Q: What does r2SCAN+rVV10 give for the Mn1 Se6 Sn5 (131) surface (space group No. 12) (top layer Se, then MnSn$_{5}$Se$_{4}$, from the bulk band edges)?
A: The VBM depth below vacuum is 4.2 eV.

Task: estimate the r2SCAN+rVV10 and r2SCAN result for BaTeS3 (space group Pnma).
Answer: electron–LO-phonon coupling constant α$_{e}$ 2.61, electron polaron stabilization energy 58 meV, polaronic electron mass 2.1 m₀, Fröhlich α (holes) 2.72, stabilisation energy of the hole polaron 60 meV and hole polaron effective mass 2.1 m₀

Q: What does hybrid DFT (HSE06) give for the Bi1 Ir1 P1 (010) surface (space group No. 14) (d$_{slab}$ = 9.4 Å)?
A: The calculated bandgap is 0.0 eV.

Q: What does hybrid DFT (HSE06) give for electrons trapped by the film itself in amorphous Si-N-O (40 at.% N and 20 at.% O, balance Si) (averaged over sites) (remark: this method failed its lab check in oxides; a learned potential made the glass)?
A: The effective Hubbard U in charge state -1 is -0.53 eV.

Task: estimate the DFT (r2SCAN) result for the Bi1 Ni1 (110) surface (space group No. 63) (top layer Bi, then Ni).
Answer: electron work function 4.0 eV

Task: estimate the hybrid DFT (HSE06) result for the Mg1 O6 Pt1 Sr3 (11-20) surface (space group No. 167) (top layer 2 Sr, then 2 O, from the bulk band edges).
Answer: VBM depth below vacuum 4.0 eV

Task: estimate the hybrid DFT (HSE06) result for SrCeAlS4 (space group P21/m).
Answer: calculated bandgap 2.6 eV

Q: What does hybrid DFT (HSE06) give for F6 Hg1 Mg2 (space group No. 162)?
A: The calculated E$_{g}$ (direct) is 5.76 eV, the calculated energy gap including spin-orbit interaction is 4.91 eV and the calculated E$_{g}$^dir (with SOC) is 5.58 eV.

Task: estimate the r2SCAN+rVV10 shifted to the HSE06 gap result for Ce3 La1 Rb4 Se8 (space group No. 166).
Answer: long-wavelength index of refraction 2.06, electronic contribution to the dielectric constant 4.25, refractive index at 589 nm 2.13, long-wavelength refractive-index anisotropy 0.096, refractive-index anisotropy at 589 nm 0.114 and reciprocal dispersive power 22

Q: What does rVV10 give for Nb1 S2 Se2 Sn1 (space group No. 164)?
A: The lowest zone-centre optic mode frequency (negative when imaginary) is 30.35 cm⁻¹.

Task: estimate the DFT (r2SCAN) result for Al1 Li1 Mo1 Os1 (space group No. 216).
Answer: formation energy -0.3 eV atom⁻¹

Q: What does r2SCAN+rVV10 give for LaAgMgTe3 (space group P21/m) (at 300 K)?
A: The phonon frequency below which 50% of the heat is carried for a grain size of 100 nm is 37 cm⁻¹ and the phonon frequency below which 90% of the heat is carried for a grain size of 100 nm is 106 cm⁻¹.

Task: estimate the r2SCAN+rVV10 with HSE06 band edges result for the indium niobate (010) [P2/c]/CaCd$_{2}$Sb$_{2}$ (0001) [P-3m1] heterojunction.
Answer: valence band offset ΔE$_{v}$ (positive if lower in CaCd$_{2}$Sb$_{2}$) -3.25 eV and conduction band offset ΔE$_{c}$ (positive if lower in CaCd$_{2}$Sb$_{2}$) 1.04 eV

Q: What does r2SCAN+rVV10 give for Be2 Mg1 S3 (space group No. 160)?
A: The total magnetic moment per atom is 0.0 μ_B/atom.

Q: What does DFT (r2SCAN) give for the (001) surface of Sc5Zr4N10 (space group C2/m) (ending in half a plane of N over ZrN)?
A: The E$_{surf}$ is 1.8 J m-2.

Task: estimate the DFT (r2SCAN) result for Ca1 Ge1 Sc1 (space group No. 62).
Answer: volume per atom 24 Å3/atom

Q: What does r2SCAN+rVV10 give for Ba1 Cu1 La1 Se3 (space group No. 62) (at T = 300 K)?
A: The frequency below which phonons contribute 50% of κ$_{L}$ is 39 cm⁻¹ and the frequency below which phonons contribute 90% of κ$_{L}$ is 107 cm⁻¹.

Task: estimate the r2SCAN+rVV10 result for As3 Ge1 (space group No. 166).
Answer: average interband ε₂ between 800 and 2500 nm 21

Task: estimate the DFT (r2SCAN) result for As2 Ca6 N1 O1 (space group No. 123).
Answer: optical dielectric constant (real part, 633 nm) 3.8 and ε″(633 nm) 0.39

Q: What does r2SCAN+rVV10 give for Al1 Ta2 Te4 (space group No. 14)?
A: The bulk elastic modulus is 41 GPa.

Q: What does DFT (r2SCAN) give for Ba4CmIr3O12 (space group C2/m)?
A: The formation energy per atom including spin-orbit coupling is -2.203 eV atom⁻¹.

Q: What does r2SCAN+rVV10 give for Br6 Cu1 In1 Na1 (space group No. 5)?
A: The DOS effective mass m$_{d}$* of the conduction band is 7.8 m₀, the effective density of states at the conduction band edge at 300 K is 5.5e+20 per cm³, the spacing of the two lowest conduction bands in the spin channel of the CBM is 2.05 eV, the valence-band hole effective mass is 6.4 m₀, the m$_{dh}$* is 5.6 m₀ and the effective DOS N$_{v}$ (T = 300 K) is 3.3e+20 per cm³.

Q: What does r2SCAN+U give for Co1 Ge1 O4 Zn1 (space group No. 91)?
A: The bulk elastic modulus is 187 GPa.

Q: What does rVV10 give for dry ice (CO$_{2}$) (at 6 GPa)?
A: The lowest zone-centre optic mode frequency (negative when imaginary) is 113.3 cm⁻¹.

Task: estimate the DFT (r2SCAN) result for Hf1 Nb1 Ni6 (space group No. 187).
Answer: free-carrier plasma energy without interband screening 2.94 eV, smallest principal Drude plasma energy ħω_p 2.62 eV, lowest bulk plasmon energy 10.60 eV, opaque-surface solar absorptance α$_{sol}$ 40 %, T$_{lum}$ (film thickness 10 nm) 10 % and width of the hyperbolic frequency range 0.00 eV

Task: estimate the r2SCAN + SOC result for NbCoSn (space group F-43m) (remark: The undoped crystal's own electrons and holes change the coefficient by 10 μV/K or more up to 10¹⁹ per cm³ at 900 K, and the second set's often at heavier doping and lower temperature too. Those values hang on the gap, and on giving electrons and holes the same relaxation time. HSE06 gives these bands a gap of 1.41 eV).
Answer: intrinsic carrier concentration at 600 K 9.6e+15 per cm³ and intrinsic carrier concentration at 900 K 8e+17 per cm³

Task: estimate the r2SCAN+rVV10 shifted to the HSE06 gap result for HgInSBr (space group P3m1).
Answer: calculated absorption onset relative to the band gap 0.07 eV, energy at which direct absorption first reaches 10 per micrometre 3.34 eV, direct contribution to the absorption coefficient at 589 nm 1.4 per μm and ideal solar cell efficiency η (thickness L = 0.5 μm, direct absorption) 20.0 %

Q: What does DFT (r2SCAN) give for La3 Mg1 Y1 (space group No. 12)?
A: The elastic modulus c$_{44}$ is 27.9 GPa, the elastic modulus c$_{55}$ is 21.9 GPa, the elastic modulus c$_{66}$ is 22.7 GPa, the elastic modulus c$_{15}$ is -5.4 GPa, the elastic modulus c$_{25}$ is -1.4 GPa and the elastic modulus c$_{35}$ is 7.0 GPa.

Task: estimate the DFT (r2SCAN) result for Sr2Ca3Ga5Si5 (space group P-6m2).
Answer: (ρλ)_max (worst transport axis) 39.7 ×10⁻¹⁶ Ω m²

Task: estimate the r2SCAN+rVV10 with HSE06 band edges result for nitrogen on the sulfur site in Ba3 S2 Se5 Th1 (space group No. 44).
Answer: unpaired-spin count for q = +1 0.00, unpaired-spin count for q = 0 1 and unpaired-spin count for q = -1 0.00

Q: What does DD-RSH-CAM give for Ba on Zn's site in Ba2ZnN2 (space group I4/mmm)?
A: The (2+/+) defect level above the top of the valence band is 0.06 eV, the (2+/+) defect level below the bottom of the conduction band is 1.60 eV, the (+/0) defect level above the top of the valence band is 0.82 eV and the (+/0) defect level below the bottom of the conduction band is 0.85 eV.

Task: estimate the DFT (r2SCAN) result for Cr4PuSe8 (space group R-3m).
Answer: volume per atom 23 Å3/atom